Calculated properties

BiSbTe4Tl2 (space group P2/m) by r²SCAN+rVV10 -> mean Bader charge (Tl) 0.44 e, mean Bader charge (Bi) 0.81 e, mean Bader charge (Sb) 0.66 e, mean Bader charge (Te) -0.59 e
KLiPbO3 (space group P21/m) by DFT (r2SCAN) -> mean Bader charge (K) 0.86 e, mean Bader charge (Li) 0.87 e, mean Bader charge (Pb) 2.02 e, mean Bader charge (O) -1.25 e
La4CoIn3 (space group P4/mmm) by DFT (r2SCAN) -> mean Bader charge (La) 1.16 e, mean Bader charge (Co) -1.23 e, mean Bader charge (In) -1.13 e
Co2La3O12SrTi2 (space group C222) by r²SCAN+U -> mean Bader charge (Sr) 1.63 e, mean Bader charge (La) 2.17 e, mean Bader charge (Co) 1.59 e, mean Bader charge (Ti) 2.35 e, mean Bader charge (O) -1.33 e